DFT results

[r2SCAN+rVV10] BaNb2O6(010) (C2221)/Ga2Te5(101) (I4/m): work of interfacial separation = 0.713 J/m², shortest interatomic distance across the interface = 1.91 angstrom, interface dipole Δ = -1.12 eV
[r²SCAN] Ba2 F1 N1 in #160: 5p-projected electron count per Ba site in the occupied bands = 5.9, VBM-referenced center of mass of the occupied Ba 5p partial DOS = -12.33 eV, 2p-projected electron count per N site in the occupied bands = 4.7, VBM-referenced center of mass of the occupied N 2p partial DOS = -0.27 eV, 2p-projected electron count per F site in the occupied bands = 5.8, VBM-referenced center of mass of the occupied F 2p partial DOS = -5.22 eV